{"compound": "TiVMo2N2", "space_group": "Amm2", "method": "SCAN+rVV10", "density of states within about 0.2 eV of the Fermi energy [states/eV per atom]": 0.583}
{"compound": "MnCuSb₂", "space_group": "P-3m1, no. 164", "method": "r²SCAN", "manganese 3d density of states at the Fermi energy per eV per manganese atom": 0.34, "copper 3d density of states at the Fermi energy per eV per copper atom": 0.15, "antimony 5s density of states at the Fermi energy per eV per antimony atom": 0.045, "antimony 5p density of states at the Fermi energy per eV per antimony atom": 0.43}
{"compound": "CsCuBr₃", "space_group": "I4/mmm, no. 139", "system": "(100) facet, 7.3 Å film", "method": "HSE06", "valence band maximum below the vacuum level [eV]": 6.75}
{"compound": "YAu3Ga2", "space_group": "C2/m", "method": "r²SCAN", "yttrium 4d density of states at the Fermi energy per eV per yttrium atom": 0.48, "gold 5d density of states at the Fermi energy per eV per gold atom": 0.079, "gallium 4s density of states at the Fermi energy per eV per gallium atom": 0.057, "gallium 4p density of states at the Fermi energy per eV per gallium atom": 0.33}
{"compound": "Zr₃Ti₃N", "space_group": "P1, no. 1", "system": "at 6 GPa", "method": "r²SCAN", "atomic volume [Å³/atom]": 17.3}
{"compound": "NbV2S5Se", "space_group": "P3m1", "method": "HSE06", "magnetic moment [μB/atom]": 0.24}
{"compound": "MnFeCo₂", "space_group": "Fm-3m, no. 225", "system": "(331) facet", "method": "r²SCAN", "specific surface energy [J/m^2]": 2.75}
{"compound": "La₂Pd₂Ag", "space_group": "Cmmm, no. 65", "method": "r²SCAN", "atomic volume [Å³/atom]": 24.6}
{"compound": "La₂GeSe", "space_group": "C2/c, no. 15", "method": "r²SCAN+rVV10", "formation energy [eV atom⁻¹]": -1.69}
{"compound": "Y₃Au₃Bi₄", "space_group": "I-43d, no. 220", "method": "r²SCAN+rVV10 and r²SCAN", "dimensionless Fröhlich coupling strength for electrons": 0.091, "stabilisation energy of the electron polaron [meV]": 1.3, "electron polaron mass [m0]": 0.18, "hole Fröhlich coupling constant": 0.192, "hole polaron binding energy [meV]": 2.8, "hole-polaron mass m_pol [m0]": 0.74}
{"compound": "CdAt₂", "space_group": "P-3m1, no. 164", "system": "nanosheet, 3 layers", "method": "HSE06+D3", "cleaving energy [J/m^2]": 0.16}
{"compound": "ordered FrSr₀.₇₅Ca₀.₂₅Bi", "space_group": "P4/nmm, no. 129", "method": "r²SCAN+rVV10", "atomic volume [Å³/atom]": 48.8}